DFT results

When LaBi4AgS8 (R3m) is calculated with MVS, the directionally averaged hole effective mass (harmonic mean) is 1.168 m₀.